Calculated properties

DFT-PBEsol gives barium orthostannate in No. 62 a cell volume (28 atoms) of 519.9 Å³.
hybrid DFT (HSE06) gives Th<sub>4</sub>TiGe<sub>4</sub>MoN<sub>14</sub> in No. 1 a cell volume of 339.6 Å³ and a number of atoms in the cell of 24.
hybrid DFT (HSE06) predicts that Zr<sub>2</sub>N in No. 136 has a cell volume (Z = 2) of 95.56 Å³.
DFT (LDA) gives Cu<sub>2</sub>CeLaSi<sub>2</sub> in No. 187 a cell volume of 232.1 Å³ and a number of atoms in the cell of 12.
DFT (r2SCAN) gives potassium bromide in No. 63 a cell volume (8 atoms) of 358.8 Å³.
r2SCAN+D3(BJ) predicts that Pt<sub>2</sub>SSe<sub>3</sub> in No. 8 has a cell volume of 245.2 Å³, a number of formula units Z of 2 and a volume per atom of 20.43 Å³.
DFT (r2SCAN) gives Zr<sub>2</sub>P<sub>3</sub>Te in No. 99 a cell volume (Z = 1) of 116.3 Å³ and a volume per atom of 19.38 Å³.
DFT (r2SCAN) predicts that Nb<sub>2</sub>S<sub>3</sub> in No. 7 has a cell volume (40 atoms) of 733.2 Å³ and a volume per atom of 18.33 Å³.